| Crystal | Space group | System | Theory | Remark | Result |
|---|---|---|---|---|---|
| AgGa$_{0.733}$Rh$_{0.267}$O$_{2}$ | R$\bar{3}$m | statistically disordered mixed crystal | HSE06 | - | computed band gap with spin-orbit coupling 1.99 eV; computed gap bowing 1.59 eV |
| Al1 B3 F2 O6 Sr1 | P2$_{1}$/c | - | r2SCAN | - | mean Bader basin volume (Sr) 17.0 Å³; mean Bader basin volume (Al) 3.1 Å³; mean Bader basin volume (B) 1.6 Å³; mean Bader basin volume (O) 15.7 Å³; mean Bader basin volume (F) 14.5 Å³ |
| Al2 Y3 Zn9(011) slab | Immm | Zn-terminated, with Zn and YZnAl beneath | r2SCAN | - | work function 4.16 eV |
| α-quartz SiO$_{2}$ | - | defect pair of O-site S and Si-site Mg (S$_\text{O}$–Mg$_\text{Si}$) | PBE0 | the host may rearrange around Mg_Si(0) | binding energy (positive if they attract) (Mg_Si(0) + S_O(0) → Mg_Si–S_O(0)) 4.00 eV |
| BaWC2 | P1 | - | r2SCAN+rVV10 | - | density 7.48 g/cm³; states at Fermi level 0.32 per eV per atom |
| W$_{2}$B (101)/Sb (0001) interface | - | - | r2SCAN+rVV10 | - | work of separation 2.45 J/m²; work of adhesion (at most twice the metal's surface energy) 0.60 J/m²; contact angle 0 degrees; spacing 1.72 Å |
| ordered Sc$_{2}$In$_{0.5}$Ga$_{0.5}$C | R$\bar{3}$m | - | PET-MAD-S 1.6 (machine-learned potential) | - | volume 17.8 Å³ per atom |
| Cu1 S3 V1 | Pnma | - | r2SCAN | - | bulk over shear modulus 2.02; longitudinal sound speed 4.65 km/s; transverse sound speed 2.54 km/s; mean sound speed 2.83 km/s; Debye temperature 322 K; minimum lattice thermal conductivity 0.79 W/(m K) |
| C4 Os1 Sc3 | Immm | - | r2SCAN | - | mean Bader charge (Sc) 1.68 e; mean Bader charge (Os) -0.15 e; mean Bader charge (C) -1.22 e |
| Cu4 P3 Rb1 | R$\bar{3}$m | - | PBEsol | - | volume 17.4 Å³ per atom |
| Ca1 O6 Pt1 Te1 | P$\bar{3}$1c | - | r2SCAN | - | field gradient Vzz (O) -13.4 ×10²¹ V/m²; field gradient's asymmetry (O) 0.60; quadrupole coupling size (O) 8.32 MHz; highest NQR line (O) 2.35 MHz |
| Li3 Na1 O6 Te1 Zn1 | C2 | - | r2SCAN | - | mean Bader charge (Na) 0.87 e; mean Bader charge (Li) 0.91 e; mean Bader charge (Zn) 1.34 e; mean Bader charge (Te) 3.37 e; mean Bader charge (O) -1.38 e |
| Ca1 La3 P4 | Pm$\bar{3}$m | - | r2SCAN+rVV10 | - | colour CIELAB (L*) 57; colour CIELAB (a*) 0.00; colour CIELAB (b*) -2; colour CIELAB (C*) 2 |
| Cr1 Ir6 Mo1 | P4/mmm | - | r2SCAN | - | net magnetic moment 0.28 μB per atom |
| Cd1 Pb4 S3 Se2 | I4mm | ε$_{biax}$ = +2.25% in the (110) plane | HSE06 | - | lowest optical phonon at the zone centre (negative if imaginary) -72.67 cm⁻¹ |
| As1 K3 O4 | I$\bar{4}$2m | - | r2SCAN | - | net magnetic moment 0.00 μB per atom |